Computed values

Task: estimate the LDA result for NiAuPb2 in P-3m1.
Answer: unit-cell volume (4 atoms) 82.85 Å³ and volume per atom 20.71 Å³

Task: estimate the PET-OMAD-S (machine-learned potential) result for In3AlP3As in Amm2.
Answer: volume of the unit cell 789.2 Å³ and number of formula units Z 4

Q: What does r²SCAN+rVV10 give for SnTe2 (tin ditelluride) in P-3m1?
A: The volume of the conventional unit cell (Z = 1) is 96.69 Å³ and the volume per atom is 32.23 Å³.

Task: estimate the r2SCAN result for PbSi5Ge6 in Cm.
Answer: unit cell volume (Z = 2) 545.4 Å³

Q: What does PET-OMat-S (machine-learned potential) give for Ni2ZnGe in Fm-3m?
A: The unit cell volume is 196.2 Å³ and the number of atoms in the cell is 16.

Task: estimate the vdW-DF2 result for monoclinic boron sulfide.
Answer: conventional cell volume 856.0 Å³, number of atoms in the cell 40 and volume per atom 21.40 Å³

Task: estimate the PBE result for Pb2MgTeO6 in Fm-3m.
Answer: cell volume V (40 atoms) 527.6 Å³

Q: What does r²SCAN+rVV10 give for AcHgO6I in P312?
A: The conventional cell volume is 139.6 Å³ and the number of atoms in the cell is 9.

Q: What does r²SCAN+D3 give for BiI2Br in Pnma?
A: The unit cell volume (16 atoms) is 655.4 Å³.

Task: estimate the LDA result for MgScBi in P4/nmm.
Answer: conventional cell volume 145.6 Å³ and number of formula units Z 2

Task: estimate the PBEsol result for HoTcAl in Imma.
Answer: unit-cell volume 217.3 Å³ and number of atoms in the cell 12

Q: What does PBEsol give for BaZnIn in C2/m?
A: The unit-cell volume (Z = 4) is 331.7 Å³.

Q: What does HSE06 give for h-terbium indate?
A: The conventional cell volume (30 atoms) is 422.7 Å³ and the volume per atom is 14.09 Å³.

Task: estimate the PET-OMat-S (machine-learned potential) result for CdBe2Te3 in C222.
Answer: cell volume V 292.0 Å³ and number of formula units Z 2

Task: estimate the PBEsol result for Eu2CdAsSb in Cmc21.
Answer: cell volume 556.0 Å³, number of atoms in the cell 20 and volume per atom 27.80 Å³

Q: What does EAM (force field) give for CoCu6 in R-3?
A: The unit cell volume (hexagonal axes, 21 atoms) is 246.3 Å³.

Q: What does r2SCAN give for Ir4InSe8 in F-43m?
A: The unit cell volume is 1201 Å³ and the number of formula units Z is 4.

Task: estimate the LDA result for YCo2Si2 in I4/mmm.
Answer: unit cell volume 139.1 Å³ and number of atoms in the cell 10

Q: What does PBEsol give for Nb3Mo2Co in P4/mmm?
A: The unit-cell volume is 93.18 Å³ and the number of formula units Z is 1.

Q: What does EAM (force field) give for ordered W1.5Mo0.5TaAl in Pm?
A: The unit cell volume is 137.5 Å³, the number of atoms in the cell is 8 and the volume per atom is 17.19 Å³.

Task: estimate the r2SCAN result for Sr2LuPaO6 in P21/c.
Answer: unit cell volume 299.6 Å³ and number of formula units Z 2

Task: estimate the r2SCAN result for Y2MgZn7 in P-4m2.
Answer: volume of the unit cell 184.2 Å³ and number of formula units Z 1

Q: What does HSE06 give for SbRuO3 in R3c (remark: doubtful: it relaxed to a cell whose proportions differ from the given one's by over 8%)?
A: The conventional cell volume (hexagonal axes, Z = 6) is 364.8 Å³.

Q: What does r2SCAN give for CoSnO3 in R-3?
A: The cell volume V (hexagonal axes) is 339.9 Å³, the number of formula units Z is 6 and the volume per atom is 11.33 Å³.